Simulation summary

According to HSE06 with spin–orbit coupling, SrAg2SiSe4 [I222] has an a-axis electrical conductivity per relaxation time σ/τ of the undoped material at 600 K of 0.00028 ×10¹⁸ per Ω m s, an a-axis electrical conductivity per relaxation time σ/τ of the undoped material at 900 K of 0.012 ×10¹⁸ per Ω m s, an intrinsic electrical conductivity in the b direction divided by the relaxation time at 600 K of 0.00018 ×10¹⁸ per Ω m s, an intrinsic electrical conductivity in the b direction divided by the relaxation time at 900 K of 0.0076 ×10¹⁸ per Ω m s, an intrinsic c-axis conductivity per unit relaxation time (σ_c/τ) at T = 600 K of 0.00011 ×10¹⁸ per Ω m s and an intrinsic c-axis conductivity per unit relaxation time (σ_c/τ) at T = 900 K of 0.0046 ×10¹⁸ per Ω m s. According to r2SCAN with spin–orbit coupling, tantalum boride (Ta3B2) [P4/mbm] (remark: The undoped crystal's own electrons and holes change the coefficient by 10 μV/K or more up to 10²¹ per cm³ at 300 K, up to 10²¹ at 600 K and up to 10²¹ at 900 K, and the second set's often at heavier doping and lower temperature too. Those values hang on the overlap, and on giving electrons and holes the same relaxation time. r2SCAN can close a real gap) has a relaxation-time-normalized electrical conductivity of the undoped crystal at 300 K of 430 ×10¹⁸ per Ω m s, a relaxation-time-normalized electrical conductivity of the undoped crystal at 600 K of 420 ×10¹⁸ per Ω m s and a relaxation-time-normalized electrical conductivity of the undoped crystal at 900 K of 420 ×10¹⁸ per Ω m s. At the r2SCAN with spin–orbit coupling level, ZnIn2SnAs4 [I-42m] (remark: The undoped crystal's own electrons and holes change the coefficient by 10 μV/K or more up to 10¹⁸ per cm³ at 300 K, up to 10¹⁹ at 600 K and up to 10¹⁹ at 900 K, and the second set's often at heavier doping and lower temperature too. Those values, of which some even have their sign reversed, hang on the gap, and on giving electrons and holes the same relaxation time. r2SCAN usually makes a gap too narrow. HSE06 gives these bands a gap of 0.49 eV) shows an a-axis electrical conductivity per relaxation time σ/τ of the undoped material at 300 K of 0.066 ×10¹⁸ per Ω m s, an a-axis electrical conductivity per relaxation time σ/τ of the undoped material at 600 K of 0.50 ×10¹⁸ per Ω m s, an a-axis electrical conductivity per relaxation time σ/τ of the undoped material at 900 K of 1.2 ×10¹⁸ per Ω m s, an intrinsic c-axis conductivity per unit relaxation time (σ_c/τ) at T = 300 K of 0.058 ×10¹⁸ per Ω m s, an intrinsic c-axis conductivity per unit relaxation time (σ_c/τ) at T = 600 K of 0.44 ×10¹⁸ per Ω m s and an intrinsic c-axis conductivity per unit relaxation time (σ_c/τ) at T = 900 K of 1.1 ×10¹⁸ per Ω m s. At the r2SCAN with spin–orbit coupling level, C20H12FeN8Pd [P-1] shows an intrinsic σ/τ along the most conductive axis at 900 K of 0.00025 ×10¹⁸ per Ω m s, a second-largest eigenvalue of the σ/τ tensor at zero doping and 900 K of 0.00018 ×10¹⁸ per Ω m s and a smallest principal value of intrinsic σ/τ at 900 K of 4e-05 ×10¹⁸ per Ω m s.